Q: What does Boltzmann equation in r2SCAN+rVV10 give for AuAsTe [C2/c] (temperature: 300)?
A: The mean lattice thermal conductivity at 300 K by the Boltzmann equation in r2SCAN is 3.78 W/(m K), the lattice thermal conductivity in its worst direction at 300 K by the Boltzmann equation in r2SCAN is 1.95 W/(m K), the ratio of the best direction's lattice thermal conductivity to the worst's at 300 K by the Boltzmann equation in r2SCAN is 2.61, the mean width of the phonons, as a share of their frequency, at 300 K by the Boltzmann equation in r2SCAN is 0.85 % and the share of the lattice thermal conductivity that is tunnelling between modes at 300 K by the Boltzmann equation in r2SCAN is 1.60 %.

Q: What does Boltzmann equation in r2SCAN give for CaVO2 [No. 166] (temperature: 300) (remark: without scattering by spins)?
A: The mean lattice thermal conductivity at 300 K by the Boltzmann equation in r2SCAN is 30.49 W/(m K), the lattice thermal conductivity in its worst direction at 300 K by the Boltzmann equation in r2SCAN is 27.93 W/(m K) and the ratio of the best direction's lattice thermal conductivity to the worst's at 300 K by the Boltzmann equation in r2SCAN is 1.14.

Task: estimate the Boltzmann equation in r2SCAN result for In4Se3 (tetraindium triselenide) [No. 58] (temperature: 300).
Answer: mean lattice thermal conductivity at 300 K by the Boltzmann equation in r2SCAN 0.72 W/(m K), lattice thermal conductivity in its worst direction at 300 K by the Boltzmann equation in r2SCAN 0.41 W/(m K), ratio of the best direction's lattice thermal conductivity to the worst's at 300 K by the Boltzmann equation in r2SCAN 2.63, mean width of the phonons, as a share of their frequency, at 300 K by the Boltzmann equation in r2SCAN 3.97 % and share of the lattice thermal conductivity that is tunnelling between modes at 300 K by the Boltzmann equation in r2SCAN 16.91 %
When In4Se3 (Pnnm) is measured, the thermal conductivity is 1 W/(m K) (polycrystal, 298 K, spark plasma sintered, micron-sized grains).

Q: What does Boltzmann equation in r2SCAN give for zircon-type yttrium orthoarsenate (temperature: 300)?
A: The mean lattice thermal conductivity at 300 K by the Boltzmann equation in r2SCAN is 13.44 W/(m K), the lattice thermal conductivity in its worst direction at 300 K by the Boltzmann equation in r2SCAN is 11.14 W/(m K), the ratio of the best direction's lattice thermal conductivity to the worst's at 300 K by the Boltzmann equation in r2SCAN is 1.62, the mean width of the phonons, as a share of their frequency, at 300 K by the Boltzmann equation in r2SCAN is 1.20 % and the share of the lattice thermal conductivity that is tunnelling between modes at 300 K by the Boltzmann equation in r2SCAN is 3.00 %.

Task: estimate the Boltzmann equation in r2SCAN result for Ag2ZnIn2S5 [No. 8].
Answer: mean lattice thermal conductivity at 300 K by the Boltzmann equation in r2SCAN 1.43 W/(m K), lattice thermal conductivity in its worst direction at 300 K by the Boltzmann equation in r2SCAN 1.03 W/(m K), ratio of the best direction's lattice thermal conductivity to the worst's at 300 K by the Boltzmann equation in r2SCAN 1.88, mean width of the phonons, as a share of their frequency, at 300 K by the Boltzmann equation in r2SCAN 2.89 % and share of the lattice thermal conductivity that is tunnelling between modes at 300 K by the Boltzmann equation in r2SCAN 8.12 %

Task: estimate the Boltzmann equation in r2SCAN result for Be6SiO8 [I-42m] (temperature: 300).
Answer: mean lattice thermal conductivity at 300 K by the Boltzmann equation in r2SCAN 100.85 W/(m K), lattice thermal conductivity in its worst direction at 300 K by the Boltzmann equation in r2SCAN 96.24 W/(m K), ratio of the best direction's lattice thermal conductivity to the worst's at 300 K by the Boltzmann equation in r2SCAN 1.07, mean width of the phonons, as a share of their frequency, at 300 K by the Boltzmann equation in r2SCAN 0.25 % and share of the lattice thermal conductivity that is tunnelling between modes at 300 K by the Boltzmann equation in r2SCAN 0.57 %

Task: estimate the Boltzmann equation in r2SCAN result for chalcopyrite cadmium germanium diarsenide [No. 122] (temperature: 300, grain: 50).
Answer: mean lattice thermal conductivity at 300 K by the Boltzmann equation in r2SCAN 7.33 W/(m K), lattice thermal conductivity in its worst direction at 300 K by the Boltzmann equation in r2SCAN 7.28 W/(m K), ratio of the best direction's lattice thermal conductivity to the worst's at 300 K by the Boltzmann equation in r2SCAN 1.02, mean width of the phonons, as a share of their frequency, at 300 K by the Boltzmann equation in r2SCAN 1.30 %, share of the lattice thermal conductivity that is tunnelling between modes at 300 K by the Boltzmann equation in r2SCAN 1.63 % and mean lattice thermal conductivity in r2SCAN at 300 K in grains of 50 nm 2.3 W/(m K)
As measured, it has a thermal conductivity of 4.18 W/(m K) (alternative value 6.69).

Task: estimate the Boltzmann equation in r2SCAN+rVV10 result for Ge2Te3 [No. 148] (temperature: 300).
Answer: mean lattice thermal conductivity at 300 K by the Boltzmann equation in r2SCAN 0.50 W/(m K), mean width of the phonons, as a share of their frequency, at 300 K by the Boltzmann equation in r2SCAN 3.74 % and share of the lattice thermal conductivity that is tunnelling between modes at 300 K by the Boltzmann equation in r2SCAN 19.83 %